DFT results

formula & space group & method & result \\
\hline
niobium monophosphide & P-6m2, no. 187 & DFT (PBEsol) & cell volume V (2 atoms) 31.18 Å³ \\
WRh2 & I4/mmm, no. 139 & HSE12s & unit cell volume (Z = 2) 84.72 Å³ \\